| Compound | experiment | Functional | Remark | Result |
|---|---|---|---|---|
| RuP₂(010)/CaO(100) heterointerface | - | r²SCAN+rVV10 with HSE06 band edges | - | valence offset (film less substrate) -0.03 eV; conduction offset (film less substrate) -4.29 eV |
| monoclinic HfZrO₄(001) [ferroelectric hafnia (100)]/RuAl₂(101) heterointerface | - | r²SCAN+rVV10 with HSE06 band edges | - | valence offset (film less substrate) -4.54 eV; conduction offset (film less substrate) 0.59 eV |
| F-43m BN(110) on F-43m BP(110) | - | r²SCAN+rVV10 with HSE06 band edges | - | valence offset (film less substrate) -2.19 eV; conduction offset (film less substrate) 1.65 eV |
| SnO(001)/SnS(100) heterointerface | - | r²SCAN+rVV10 with HSE06 band edges | - | valence offset (film less substrate) 0.417 eV |
| Pnma GeSe(100) on I4/mmm Ca4Sb2O(001) | - | r²SCAN+rVV10 with HSE06 band edges | - | valence offset (film less substrate) -0.39 eV; conduction offset (film less substrate) -0.42 eV |
| RbF(100)/InGa₃N₄(010) [wurtzite (11-20)] heterointerface | - | r²SCAN+rVV10 with HSE06 band edges | - | valence offset (film less substrate) -5.00 eV; conduction offset (film less substrate) 0.552 eV |
| RuAs₂(001)/rhombohedral MoS₂(0001) heterointerface | - | r²SCAN+rVV10 with HSE06 band edges | - | valence offset (film less substrate) 0.0271 eV; conduction offset (film less substrate) -0.386 eV |
| K₂O(110)/CsBr(110) heterointerface, coincidence cell 2 | - | r²SCAN+rVV10 with HSE06 band edges | - | valence offset (film less substrate) 2.63 eV; conduction offset (film less substrate) 0.282 eV |
| ZnSnP₂(110)/Sr₂Nb₂O₇(010) heterointerface | - | r²SCAN+rVV10 with HSE06 band edges | - | valence offset (film less substrate) 3.52 eV; conduction offset (film less substrate) 1.19 eV |
| hexagonal CdSe(0001)B/GaSb(111)A heterointerface | - | r²SCAN+rVV10 with HSE06 band edges | - | valence offset (film less substrate) -1.62 eV; conduction offset (film less substrate) -0.781 eV |
| rhombohedral BaTiO₃(11-20)/La₂TiO₅(001) heterointerface | - | r²SCAN+rVV10 with HSE06 band edges | - | valence offset (film less substrate) 0.43 eV; conduction offset (film less substrate) -1.00 eV |
| AlGaAs₂(112) [zincblende (110)]/AlInAs₂(112) [zincblende (110)] heterointerface, coincidence cell 2 | - | r²SCAN+rVV10 with HSE06 band edges | not checked against measurements | valence offset (film less substrate) -0.13 eV; conduction offset (film less substrate) 0.23 eV |
| Ba₄Sb₂O(001)/GaF₃(10-14) heterointerface | - | r²SCAN+rVV10 with HSE06 band edges | - | valence offset (film less substrate) 8.15 eV; conduction offset (film less substrate) 1.34 eV |
| Ag₂ZnSnS₄(001)/YI₃(0001) heterointerface | - | r²SCAN+rVV10 with HSE06 band edges | - | valence offset (film less substrate) 1.75 eV; conduction offset (film less substrate) -0.307 eV |
| InTaO₄(010)/ZnO(10-10) heterointerface | - | r²SCAN+rVV10 with HSE06 band edges | - | valence offset (film less substrate) -1.26 eV; conduction offset (film less substrate) 1.57 eV |
| TeO₂(110)/Sm₂O₂S(0001) heterointerface | - | r²SCAN+rVV10 with HSE06 band edges | 4f levels left out | valence offset (film less substrate) -0.665 eV; conduction offset (film less substrate) -0.473 eV |
| CaTe(100)/CaCrO₄(110) heterointerface | - | r²SCAN+rVV10 with HSE06 band edges | - | valence offset (film less substrate) 3.49 eV; conduction offset (film less substrate) 1.96 eV |
| Ba₂ZrS₄(001)/NaLuS₂(10-14) heterointerface | - | r²SCAN+rVV10 with HSE06 band edges | - | valence offset (film less substrate) -0.0834 eV; conduction offset (film less substrate) -1.97 eV |
| P42/nmc ZrO2(001) on Cmc21 Rb2Se3(010) | - | r²SCAN+rVV10 with HSE06 band edges | - | valence offset (film less substrate) -2.86 eV; conduction offset (film less substrate) 1.29 eV |
| SiO₂(001) [P4₁2₁2]/SnO₂(100) heterointerface | - | r²SCAN+rVV10 with HSE06 band edges | - | valence offset (film less substrate) 0.03 eV; conduction offset (film less substrate) 4.74 eV |
| YSF(10-10)/GaAs(110) heterointerface | - | r²SCAN+rVV10 with HSE06 band edges | - | valence offset (film less substrate) -1.88 eV; conduction offset (film less substrate) 0.345 eV |
| CaSe(100)/BaHfN₂(001) heterointerface | - | r²SCAN+rVV10 with HSE06 band edges | - | valence offset (film less substrate) 0.0613 eV; conduction offset (film less substrate) 0.766 eV |
| MgGeP₂(001)/InGaO₃(11-20) heterointerface, coincidence cell 2 | - | r²SCAN+rVV10 with HSE06 band edges | - | valence offset (film less substrate) 2.23 eV; conduction offset (film less substrate) 1.02 eV |
| InI(001)/YVO₄(100) heterointerface | - | r²SCAN+rVV10 with HSE06 band edges | - | valence offset (film less substrate) 3.83 eV; conduction offset (film less substrate) 0.790 eV |
| LiF(100)/ZnAs₂(100) heterointerface | - | r²SCAN+rVV10 with HSE06 band edges | - | valence offset (film less substrate) -5.41 eV; conduction offset (film less substrate) 5.56 eV |
| CdSnP₂(101)/hexagonal Si₃N₄(11-20) heterointerface | - | r²SCAN+rVV10 with HSE06 band edges | - | valence offset (film less substrate) 1.49 eV; conduction offset (film less substrate) -3.10 eV |
| CdAs₂(100)/trigonal La₂O₃(01-11) heterointerface | - | r²SCAN+rVV10 with HSE06 band edges | - | valence offset (film less substrate) 2.69 eV; conduction offset (film less substrate) -1.67 eV |
| LaAsTe(100)/rhombohedral InSe(0001) heterointerface | - | r²SCAN+rVV10 with HSE06 band edges | - | valence offset (film less substrate) 1.26 eV; conduction offset (film less substrate) 0.589 eV |
| Ba₃P₁₄(010)/ZnO(10-10) heterointerface | - | r²SCAN+rVV10 with HSE06 band edges | - | valence offset (film less substrate) 1.66 eV; conduction offset (film less substrate) 1.57 eV |
| InP(100)/Si(100) heterointerface | the interface of Si with InP: valence band offset = 0.57 eV (Si's edge is the higher, Si overlayer on f substrate, photoemission), conduction band offset = 0.41 eV (Si's edge is the higher, (110) face, amorphous Si on InP(110), staggered gaps, photoemission) | r²SCAN+rVV10 with HSE06 band edges | - | valence offset (film less substrate) -0.417 eV; conduction offset (film less substrate) -0.151 eV |
| Ge(110)/Ca₃SnO(110) heterointerface | - | r²SCAN+rVV10 with HSE06 band edges | - | valence offset (film less substrate) -0.309 eV; conduction offset (film less substrate) 0.122 eV |
| RbBr(100)/GaBO₃(10-14) heterointerface | - | r²SCAN+rVV10 with HSE06 band edges | - | valence offset (film less substrate) 1.69 eV; conduction offset (film less substrate) 0.746 eV |